Calculated properties

When SrCaMoO5 (P-1) is calculated with r²SCAN, the theoretical density is 4.49 g/cm3, the ΔE vs. competing phases is 64 meV atom⁻¹ and the crystal binding energy relative to isolated atoms is 5.78 eV per atom. When the zirconium platinum silicide Zr2PtSi2 (Immm) is calculated with r2SCAN+rVV10, the theoretical density is 8.57 g/cm3, the ΔE vs. competing phases is 36 meV atom⁻¹, the crystal binding energy relative to isolated atoms is 6.65 eV per atom and the electronic DOS g(E_F) is 0.48 per eV per atom. We ran r2SCAN+U on EuGdCuO4 (I4mm) and found that its theoretical density is 8.06 g/cm3 and its ΔE vs. competing phases is 0 meV atom⁻¹. When B35Co65 glass is calculated with r²SCAN (remark: a learned potential made the glass), the mass per unit volume is 7.93 g/cm3.